{"formula": "cubic Ra3Bi4O12", "sg": "No. 229", "case": "spin-orbit: if heavy", "xc": "Eliashberg theory (on r²SCAN's linear response, with PBEsol's spin-orbit correction)", "superconducting temperature by isotropic Eliashberg theory [K]": 3.7, "superconducting temperature by anisotropic Eliashberg theory in r2SCAN, with any correction for spin-orbit coupling [K]": 3.8, "electron-phonon coupling λ": 0.51, "logarithmic mean energy of the phonons that couple in r2SCAN, with any correction for spin-orbit coupling [meV]": 42.8, "Sommerfeld coefficient γ in r2SCAN, with any correction for spin-orbit coupling [mJ/(mol K²)]": 5.51, "London penetration depth without defects in r2SCAN, with any correction for spin-orbit coupling [nm]": 78}
{"formula": "BaC", "sg": "C2/m", "xc": "isotropic Eliashberg theory in r²SCAN", "superconducting temperature by isotropic Eliashberg theory [K]": 0.0}
{"formula": "trigonal In2Te", "sg": "No. 164", "case": "spin-orbit: if heavy", "xc": "Eliashberg theory (on r²SCAN's linear response, with PBEsol's spin-orbit correction)", "superconducting temperature by isotropic Eliashberg theory [K]": 1.0, "superconducting temperature by anisotropic Eliashberg theory in r2SCAN, with any correction for spin-orbit coupling [K]": 1.0, "electron-phonon coupling λ": 0.57, "logarithmic mean energy of the phonons that couple in r2SCAN, with any correction for spin-orbit coupling [meV]": 7.1, "Sommerfeld coefficient γ in r2SCAN, with any correction for spin-orbit coupling [mJ/(mol K²)]": 3.23, "London penetration depth without defects in r2SCAN, with any correction for spin-orbit coupling [nm]": 56}
{"formula": "hexagonal Y3InN2", "sg": "No. 194", "xc": "isotropic Eliashberg theory in r²SCAN", "superconducting temperature by isotropic Eliashberg theory [K]": 1.3}